Computed values

At the r2SCAN + spin-orbit coupling level, dysprosium oxide telluride [I4/mmm, No. 139] shows an intrinsic Saa(900 K) of 479 uV/K and a thermopower S (undoped, c direction, 900 K) of 892 uV/K.
According to r2SCAN + spin-orbit coupling, digallium pentatelluride [I4/m, No. 87] (remark: The undoped crystal's own electrons and holes change the coefficient by 10 μV/K or more up to 10¹⁸ per cm³ at 900 K, and the second set's often at heavier doping and lower temperature too. Those values hang on the gap, and on giving electrons and holes the same relaxation time. r2SCAN usually makes a gap too narrow. HSE06 gives these bands a gap of 1.44 eV) has an intrinsic Saa(600 K) of -51 uV/K, an intrinsic Saa(900 K) of -7 uV/K, a thermopower S (undoped, c direction, 600 K) of -918 uV/K and a thermopower S (undoped, c direction, 900 K) of -638 uV/K.
According to HSE06 + spin-orbit coupling, BaGa2H2 [P-3m1] has an undoped Seebeck coefficient at 300 K of -19 uV/K, an undoped Seebeck coefficient at 600 K of -27 uV/K and an undoped Seebeck coefficient at 900 K of -30 uV/K.
According to r2SCAN + spin-orbit coupling, Mg3Hg2Se5 [I-4m2] (remark: The undoped crystal's own electrons and holes change the coefficient by 10 μV/K or more up to 10¹⁸ per cm³ at 900 K, and the second set's often at heavier doping and lower temperature too. Those values hang on the gap, and on giving electrons and holes the same relaxation time. r2SCAN usually makes a gap too narrow. HSE06 gives these bands a gap of 1.35 eV) has an intrinsic Saa(600 K) of -486 uV/K, an intrinsic Saa(900 K) of -305 uV/K, a thermopower S (undoped, c direction, 600 K) of -828 uV/K and a thermopower S (undoped, c direction, 900 K) of -553 uV/K.
At the r2SCAN + spin-orbit coupling level, Te₂Se [P6₃mc, No. 186] (remark: The undoped crystal's own electrons and holes change the coefficient by 10 μV/K or more up to 10¹⁹ per cm³ at 600 K and up to 10²⁰ at 900 K, and the second set's often at heavier doping and lower temperature too. Those values, of which some even have their sign reversed, hang on the gap, and on giving electrons and holes the same relaxation time. r2SCAN usually makes a gap too narrow. HSE06 gives these bands a gap of 0.41 eV) shows an intrinsic Saa(300 K) of -147 uV/K, an intrinsic Saa(600 K) of -95 uV/K, an intrinsic Saa(900 K) of -75 uV/K, a thermopower S (undoped, c direction, 300 K) of 233 uV/K, a thermopower S (undoped, c direction, 600 K) of 160 uV/K and a thermopower S (undoped, c direction, 900 K) of 116 uV/K.
According to r2SCAN + spin-orbit coupling, BaLaAuTe₂S [Cmcm, No. 63] (remark: The undoped crystal's own electrons and holes change the coefficient by 10 μV/K or more up to 10¹⁸ per cm³ at 900 K, and the second set's often at heavier doping and lower temperature too. Those values hang on the gap, and on giving electrons and holes the same relaxation time. r2SCAN usually makes a gap too narrow) has an undoped Seebeck coefficient at 600 K of -120 uV/K and an undoped Seebeck coefficient at 900 K of -116 uV/K.
At the HSE06 + spin-orbit coupling level, ordered In₀.₅Al₀.₅O [R-3m, No. 166] shows an undoped Seebeck coefficient at 300 K of 207 uV/K, an undoped Seebeck coefficient at 600 K of 137 uV/K and an undoped Seebeck coefficient at 900 K of 96 uV/K.
According to r2SCAN + spin-orbit coupling, Ag₅(PO₄)F₂ [Amm2, No. 38] (remark: The undoped crystal's own electrons and holes change the coefficient by 10 μV/K or more up to 10¹⁸ per cm³ at 300 K, up to 10¹⁹ at 600 K and up to 10²⁰ at 900 K, and the second set's often at heavier doping and lower temperature too. Those values, of which some even have their sign reversed, hang on the gap, and on giving electrons and holes the same relaxation time. r2SCAN usually makes a gap too narrow. HSE06 gives these bands a gap of 1.47 eV) has an undoped Seebeck coefficient at 300 K of -334 uV/K, an undoped Seebeck coefficient at 600 K of -175 uV/K and an undoped Seebeck coefficient at 900 K of -135 uV/K.
At the r2SCAN + spin-orbit coupling level, SrCdBi₂ [I4/mmm, No. 139] (remark: The undoped crystal's own electrons and holes change the coefficient by 10 μV/K or more up to 10²⁰ per cm³ at 300 K, up to 10²¹ at 600 K and up to 10²¹ at 900 K, and the second set's often at heavier doping and lower temperature too. Those values, of which some even have their sign reversed, hang on the overlap, and on giving electrons and holes the same relaxation time. r2SCAN can close a real gap. HSE06 gives these bands no gap) shows an intrinsic Saa(300 K) of -98 uV/K, an intrinsic Saa(600 K) of -91 uV/K, an intrinsic Saa(900 K) of -80 uV/K, a thermopower S (undoped, c direction, 300 K) of 48 uV/K, a thermopower S (undoped, c direction, 600 K) of 51 uV/K and a thermopower S (undoped, c direction, 900 K) of 43 uV/K.
According to HSE06 + spin-orbit coupling, P-phase copper(I) tetrathiomolybdate has an intrinsic Saa(900 K) of 325 uV/K and a thermopower S (undoped, c direction, 900 K) of -59 uV/K.
According to r2SCAN + spin-orbit coupling, wittichenite-type Cu₃SbS₃ (remark: The undoped crystal's own electrons and holes change the coefficient by 10 μV/K or more up to 10¹⁸ per cm³ at 900 K, and the second set's often at heavier doping and lower temperature too. Those values hang on the gap, and on giving electrons and holes the same relaxation time. r2SCAN usually makes a gap too narrow. HSE06 gives these bands a gap of 1.93 eV) has an undoped Seebeck coefficient at 600 K of -323 uV/K and an undoped Seebeck coefficient at 900 K of -298 uV/K.
According to HSE06 hybrid DFT, half-Heusler HoNiSb has an undoped Seebeck coefficient at 300 K of 230 uV/K, an undoped Seebeck coefficient at 600 K of 101 uV/K and an undoped Seebeck coefficient at 900 K of 55 uV/K.
According to HSE06 + spin-orbit coupling, ThGa₂ [I4₁/amd, No. 141] has an undoped Seebeck coefficient at 300 K of 0 uV/K, an undoped Seebeck coefficient at 600 K of -4 uV/K and an undoped Seebeck coefficient at 900 K of 3 uV/K.
At the HSE06 + spin-orbit coupling level, 1T-HfSe2 [P-3m1] shows an intrinsic Saa(600 K) of -76 uV/K, an intrinsic Saa(900 K) of -109 uV/K, a thermopower S (undoped, c direction, 600 K) of 571 uV/K and a thermopower S (undoped, c direction, 900 K) of 483 uV/K.
According to r2SCAN + spin-orbit coupling, Bi₂MgPtO₆ [P2₁/c, No. 14] has an undoped Seebeck coefficient at 900 K of -678 uV/K.
At the r2SCAN + spin-orbit coupling level, Hf₂TiNi₂Pd₂As₄ [Pm, No. 6] (remark: The undoped crystal's own electrons and holes change the coefficient by 10 μV/K or more up to 10²⁰ per cm³ at 300 K, up to 10²¹ at 600 K and up to 10²¹ at 900 K, and the second set's often at heavier doping and lower temperature too. Those values, of which some even have their sign reversed, hang on the overlap, and on giving electrons and holes the same relaxation time. r2SCAN can close a real gap. HSE06 gives these bands no gap) shows a Seebeck coeff. (intrinsic, 3rd most conductive direction, 300 K) of 6 uV/K, a Seebeck coeff. (intrinsic, 3rd most conductive direction, 600 K) of -22 uV/K and a Seebeck coeff. (intrinsic, 3rd most conductive direction, 900 K) of -56 uV/K.
According to r2SCAN + spin-orbit coupling, Ag₆SiO₄(SeO₄) [I4₁/amd, No. 141] (remark: The undoped crystal's own electrons and holes change the coefficient by 10 μV/K or more up to 10²⁰ per cm³ at 300 K, up to 10²⁰ at 600 K and up to 10²¹ at 900 K, and the second set's often at heavier doping and lower temperature too. Those values, of which some even have their sign reversed, hang on the gap, and on giving electrons and holes the same relaxation time. r2SCAN can close a real gap. HSE06 gives these bands a gap of 0.81 eV) has an undoped Seebeck coefficient at 300 K of -49 uV/K, an undoped Seebeck coefficient at 600 K of -58 uV/K and an undoped Seebeck coefficient at 900 K of -80 uV/K.
At the HSE06 + spin-orbit coupling level, In₂GeS₄ [C2/m, No. 12] shows an undoped Seebeck coefficient at 600 K of -147 uV/K and an undoped Seebeck coefficient at 900 K of -92 uV/K.
According to HSE06 + spin-orbit coupling, barium monosilicide [Cmcm, No. 63] has a thermopower S (undoped, c direction, 300 K) of 2 uV/K, a thermopower S (undoped, c direction, 600 K) of 9 uV/K and a thermopower S (undoped, c direction, 900 K) of 12 uV/K.
According to r2SCAN + spin-orbit coupling, InN [F-43m] (remark: The undoped crystal's own electrons and holes change the coefficient by 10 μV/K or more up to 10²⁰ per cm³ at 300 K, up to 10²⁰ at 600 K and up to 10²⁰ at 900 K, and the second set's often at heavier doping and lower temperature too. Those values, of which some even have their sign reversed, hang on the gap, and on giving electrons and holes the same relaxation time. r2SCAN can close a real gap. HSE06 gives these bands a gap of 0.48 eV) has an undoped Seebeck coefficient at 300 K of -54 uV/K, an undoped Seebeck coefficient at 600 K of -51 uV/K and an undoped Seebeck coefficient at 900 K of -45 uV/K.
At the HSE06 + spin-orbit coupling level, MgCdSn₂As₄ [I-4, No. 82] shows an undoped Seebeck coefficient at 600 K of -498 uV/K and an undoped Seebeck coefficient at 900 K of -321 uV/K.
According to r2SCAN + spin-orbit coupling, Ba5ZrN4F2 [Amm2] (remark: The undoped crystal's own electrons and holes change the coefficient by 10 μV/K or more up to 10¹⁸ per cm³ at 900 K, and the second set's often at heavier doping and lower temperature too. Those values hang on the gap, and on giving electrons and holes the same relaxation time. r2SCAN usually makes a gap too narrow. HSE06 gives these bands a gap of 1.81 eV) has an intrinsic Saa(900 K) of -496 uV/K, an intrinsic b-axis thermopower at 900 K of -357 uV/K and a thermopower S (undoped, c direction, 900 K) of -52 uV/K.
At the HSE06 + spin-orbit coupling level, BaAg₂SnSe₂S₂ [C2, No. 5] shows an undoped Seebeck coefficient at 600 K of -157 uV/K and an undoped Seebeck coefficient at 900 K of -78 uV/K.
According to HSE06 + spin-orbit coupling, AgInTeSe [Cc, No. 9] has an undoped Seebeck coefficient at 600 K of -498 uV/K and an undoped Seebeck coefficient at 900 K of -340 uV/K.
According to r2SCAN + spin-orbit coupling, HfSiSe [P4/nmm] (remark: The undoped crystal's own electrons and holes change the coefficient by 10 μV/K or more up to 10²¹ per cm³ at 300 K, up to 10²¹ at 600 K and up to 10²¹ at 900 K, and the second set's often at heavier doping and lower temperature too. Those values, of which some even have their sign reversed, hang on the overlap, and on giving electrons and holes the same relaxation time. r2SCAN can close a real gap. HSE06 gives these bands no gap) has an undoped Seebeck coefficient at 300 K of -4 uV/K, an undoped Seebeck coefficient at 600 K of -5 uV/K and an undoped Seebeck coefficient at 900 K of -2 uV/K.
According to r2SCAN + spin-orbit coupling, Pd₅GaP [P4/mmm, No. 123] (remark: The undoped crystal's own electrons and holes change the coefficient by 10 μV/K or more up to 10²⁰ per cm³ at 300 K, up to 10²¹ at 600 K and up to 10²¹ at 900 K, and the second set's often at heavier doping and lower temperature too. Those values, of which some even have their sign reversed, hang on the overlap, and on giving electrons and holes the same relaxation time. r2SCAN can close a real gap) has an undoped Seebeck coefficient at 300 K of -2 uV/K, an undoped Seebeck coefficient at 600 K of -4 uV/K and an undoped Seebeck coefficient at 900 K of -5 uV/K.
According to r2SCAN + spin-orbit coupling, kesterite-type copper zinc silicon selenide (remark: The undoped crystal's own electrons and holes change the coefficient by 10 μV/K or more up to 10¹⁸ per cm³ at 900 K, and the second set's often at heavier doping and lower temperature too. Those values hang on the gap, and on giving electrons and holes the same relaxation time. r2SCAN usually makes a gap too narrow. HSE06 gives these bands a gap of 1.87 eV) has an undoped Seebeck coefficient at 600 K of -663 uV/K and an undoped Seebeck coefficient at 900 K of -442 uV/K.
At the HSE06 + spin-orbit coupling level, 3R-gallium monoselenide shows an undoped Seebeck coefficient at 900 K of -142 uV/K.
At the HSE06 + spin-orbit coupling level, Ti₂NiRuSb₂ [I-42d, No. 122] shows an undoped Seebeck coefficient at 600 K of 1 uV/K and an undoped Seebeck coefficient at 900 K of 5 uV/K.
At the HSE06 + spin-orbit coupling level, Bi₄GeTe₇ [P-3m1, No. 164] shows an undoped Seebeck coefficient at 300 K of -22 uV/K.
At the HSE06 + spin-orbit coupling level, YAuTe₂ [Amm2, No. 38] shows an intrinsic Saa(300 K) of -1 uV/K, an intrinsic Saa(600 K) of -1 uV/K, an intrinsic Saa(900 K) of -2 uV/K, an intrinsic b-axis thermopower at 300 K of -1 uV/K, an intrinsic b-axis thermopower at 600 K of -2 uV/K and an intrinsic b-axis thermopower at 900 K of -4 uV/K.
At the r2SCAN + spin-orbit coupling level, Ag2HgSnTe2Se2 [C2] (remark: The undoped crystal's own electrons and holes change the coefficient by 10 μV/K or more up to 10¹⁹ per cm³ at 300 K, up to 10¹⁹ at 600 K and up to 10²⁰ at 900 K, and the second set's often at heavier doping and lower temperature too. Those values, of which some even have their sign reversed, hang on the gap, and on giving electrons and holes the same relaxation time. r2SCAN usually makes a gap too narrow. HSE06 gives these bands a gap of 0.32 eV) shows a Seebeck coeff. (intrinsic, 3rd most conductive direction, 300 K) of -114 uV/K, a Seebeck coeff. (intrinsic, 3rd most conductive direction, 600 K) of -107 uV/K and a Seebeck coeff. (intrinsic, 3rd most conductive direction, 900 K) of -122 uV/K.